LaCo2Ga (Pmma) | r²SCAN | electrons per atom (filled shells, Ga 4s) 1.3 | band centre from the Fermi level (filled shells, Ga 4s) -6.54 eV | electrons per atom (filled shells, Ga 4p) 2.3 | band centre from the Fermi level (filled shells, Ga 4p) -2.32 eV
Ir2InSi (P2/m) | r²SCAN | electrons per atom (filled shells, Ir 5d) 8.1 | band centre from the Fermi level (filled shells, Ir 5d) -3.45 eV | electrons per atom (filled shells, In 5s) 1.0 | band centre from the Fermi level (filled shells, In 5s) -6.98 eV | electrons per atom (filled shells, In 5p) 2.1 | band centre from the Fermi level (filled shells, In 5p) -4.56 eV
Ba3In4Al2 (C2/m) | r²SCAN | electrons per atom (filled shells, Ba 5p) 6.0 | band centre from the Fermi level (filled shells, Ba 5p) -13.84 eV | electrons per atom (filled shells, In 5s) 1.2 | band centre from the Fermi level (filled shells, In 5s) -5.60 eV | electrons per atom (filled shells, In 5p) 2.6 | band centre from the Fermi level (filled shells, In 5p) -1.72 eV
In5Ga2Sn2 (C2/m) | r²SCAN | electrons per atom (filled shells, Ga 4p) 2.2 | band centre from the Fermi level (filled shells, Ga 4p) -3.42 eV | electrons per atom (filled shells, Sn 5s) 1.5 | band centre from the Fermi level (filled shells, Sn 5s) -6.61 eV | electrons per atom (filled shells, Sn 5p) 2.4 | band centre from the Fermi level (filled shells, Sn 5p) -2.94 eV
Sc4Pd2AuIn (R-3m) | r²SCAN | electrons per atom (filled shells, Sc 3d) 1.8 | band centre from the Fermi level (filled shells, Sc 3d) -2.16 eV | electrons per atom (filled shells, Pd 4d) 9.3 | band centre from the Fermi level (filled shells, Pd 4d) -3.40 eV | electrons per atom (filled shells, Au 5d) 9.6 | band centre from the Fermi level (filled shells, Au 5d) -5.53 eV
Nb6WGa (Pm-3) | r²SCAN | electrons per atom (filled shells, Ga 4p) 2.4 | band centre from the Fermi level (filled shells, Ga 4p) -2.54 eV
AgPd3Te6 (R3) | r2SCAN+rVV10 | electrons per atom (filled shells, Te 5p) 4.2 | band centre from the Fermi level (filled shells, Te 5p) -3.29 eV
hexagonal europium hydroxide | r²SCAN | electrons per atom (filled shells, H 1s) 0.3 | band centre from the valence band top (filled shells, H 1s) -5.45 eV
C16H24CoN2O14S2 (P-1) | r2SCAN+rVV10 | electrons per atom (filled shells, N 2p) 1.9 | band centre from the valence band top (filled shells, N 2p) -8.99 eV | electrons per atom (filled shells, H 1s) 0.5 | band centre from the valence band top (filled shells, H 1s) -7.39 eV | electrons per atom (filled shells, Co 3d) 7.2 | band centre from the valence band top (filled shells, Co 3d) -1.67 eV
NaBrF2 (P6_3/mmc) | r²SCAN | electrons per atom (filled shells, Br 4p) 4.5 | band centre from the valence band top (filled shells, Br 4p) -1.88 eV | electrons per atom (filled shells, F 2p) 5.5 | band centre from the valence band top (filled shells, F 2p) -4.14 eV
MnGaTeO6 (C2/c) | r2SCAN+U | electrons per atom (filled shells, Mn 3d) 4.8 | band centre from the valence band top (filled shells, Mn 3d) -3.66 eV | electrons per atom (filled shells, Ga 4s) 0.5 | band centre from the valence band top (filled shells, Ga 4s) -6.39 eV | electrons per atom (filled shells, Ga 4p) 0.7 | band centre from the valence band top (filled shells, Ga 4p) -4.40 eV
Hf2BCl2 (R-3m) | r2SCAN+rVV10 | electrons per atom (filled shells, Hf 5d) 2.7 | band centre from the Fermi level (filled shells, Hf 5d) -3.37 eV | electrons per atom (filled shells, B 2p) 2.7 | band centre from the Fermi level (filled shells, B 2p) -2.40 eV | electrons per atom (filled shells, Cl 3p) 5.3 | band centre from the Fermi level (filled shells, Cl 3p) -5.80 eV
Cu2Zn3(AsO4)4 (P1) | r²SCAN | electrons per atom (filled shells, Cu 3d) 9.0 | band centre from the valence band top (filled shells, Cu 3d) -2.86 eV | electrons per atom (filled shells, Zn 3d) 9.9 | band centre from the valence band top (filled shells, Zn 3d) -4.16 eV | electrons per atom (filled shells, As 4s) 0.5 | band centre from the valence band top (filled shells, As 4s) -8.74 eV
C3H13CaO11P (P21) | r2SCAN+rVV10 | electrons per atom (filled shells, O 2p) 4.9 | band centre from the valence band top (filled shells, O 2p) -3.26 eV
ScNiBC (P4/nmm) | r²SCAN | electrons per atom (filled shells, Sc 3d) 1.7 | band centre from the Fermi level (filled shells, Sc 3d) -2.91 eV | electrons per atom (filled shells, Ni 3d) 8.8 | band centre from the Fermi level (filled shells, Ni 3d) -2.47 eV | electrons per atom (filled shells, B 2p) 2.6 | electrons per atom (filled shells, C 2p) 3.4
Cs2Hg2GeI4 (I4/mmm) | r2SCAN+rVV10 | electrons per atom (filled shells, Ge 4p) 2.2 | electrons per atom (filled shells, I 5p) 5.5 | band centre from the valence band top (filled shells, I 5p) -2.11 eV
CaGaTeO6 (P-31c) | r²SCAN | electrons per atom (filled shells, Ga 4s) 0.5 | band centre from the Fermi level (filled shells, Ga 4s) -5.42 eV | electrons per atom (filled shells, Ga 4p) 0.7 | band centre from the Fermi level (filled shells, Ga 4p) -3.43 eV | electrons per atom (filled shells, Te 5s) 0.7 | band centre from the Fermi level (filled shells, Te 5s) -8.87 eV
SrY2Ag (P4mm) | r²SCAN | electrons per atom (filled shells, Y 4d) 2.1 | band centre from the Fermi level (filled shells, Y 4d) -1.07 eV | electrons per atom (filled shells, Ag 4d) 9.8 | band centre from the Fermi level (filled shells, Ag 4d) -5.10 eV
Hf2GeSi (Amm2) | r²SCAN | electrons per atom (filled shells, Si 3p) 2.8 | band centre from the Fermi level (filled shells, Si 3p) -4.24 eV
La3Pd6Al2 (Im-3m) | r²SCAN | electrons per atom (filled shells, Al 3p) 2.0 | band centre from the Fermi level (filled shells, Al 3p) -2.83 eV
Sr2PbGe2 (Cmmm) | r²SCAN | electrons per atom (filled shells, Ge 4p) 3.3 | band centre from the Fermi level (filled shells, Ge 4p) -2.59 eV
C24H48N2O2 (P-1) | r2SCAN+rVV10 | electrons per atom (filled shells, N 2p) 3.8 | band centre from the valence band top (filled shells, N 2p) -4.49 eV
Y3Rh7As4 (C2/m) | r²SCAN | electrons per atom (filled shells, Y 4d) 2.1 | band centre from the Fermi level (filled shells, Y 4d) -3.04 eV | electrons per atom (filled shells, Rh 4d) 8.3 | band centre from the Fermi level (filled shells, Rh 4d) -2.73 eV | electrons per atom (filled shells, As 4s) 1.5 | band centre from the Fermi level (filled shells, As 4s) -12.41 eV
Ba6BiSb2At3 (C2/m) | r2SCAN+rVV10 | electrons per atom (filled shells, Sb 5s) 1.8 | band centre from the valence band top (filled shells, Sb 5s) -7.38 eV | electrons per atom (filled shells, Sb 5p) 5.0 | band centre from the valence band top (filled shells, Sb 5p) -0.55 eV | electrons per atom (filled shells, At 6p) 5.7 | band centre from the valence band top (filled shells, At 6p) -3.48 eV